DFT results

compound & space group & method & remark & result \\
\hline
Ba2MnAlN3 & P1 & DFT (r2SCAN) & - & net moment 0.50 μB/formula unit \\
KNa2BN2 & I4/mmm & rev-vdW-DF2 & - & net magnetic moment 0.00 μB per formula unit \\
K2HfI6 & I4/m, #87 & vdW-DF-cx & - & magnetic moment per formula unit 0.00 μB \\
ThMn2SiC & Cmcm & DFT (r2SCAN) & - & net magnetic moment 0.00 μB/formula unit \\
CoPSe & P213, #198 & DFT (r2SCAN) & - & total magnetization per formula unit 0.00 μB \\
AlB2-type MnB2 & P6/mmm, #191 & OFR2 & - & total spin moment per formula unit 0.00 μB \\
Lu2O2S & P63/mmc, #194 & DFT (r2SCAN) & - & net magnetic moment 0.00 μB per formula unit \\
zircon-type YbPO4 & - & SCAN & in its own antiferromagnetic order & net magnetic moment 0.00 μB/formula unit \\
YZrSi2 & P21/m, #11 & DFT (PBE) & - & magnetic moment 0.00 μB per formula unit \\
CsFeSnS4 & Cm, #8 & r²SCAN+rVV10 & - & total spin moment 0.00 μB per formula unit \\
MgB4 & Pnma, #62 & hybrid DFT (HSE06) & - & net moment 0.00 μB/formula unit \\
CuNi2IO6 & R3 & vdW-DF2 & doubtful: the cells may be in different spin or electronic states, so their differences needn't come from the stated change; another spin order may be lower & net magnetic moment 2.00 μB/formula unit \\
Tl3VF8 & Cmcm, #63 & PBE+U & - & magnetic moment per formula unit 0.00 μB \\
FeCoB & Ima2 & DFT (PBEsol) & - & magnetic moment per formula unit 2.90 μB \\
Sr5Pt6Ga6 & Im-3m, #229 & DFT (r2SCAN) & - & net magnetic moment 0.00 μB per formula unit \\
Mg2Rh3Sb & R-3m, #166 & DFT (PBEsol) & - & magnetic moment 0.00 μB/formula unit \\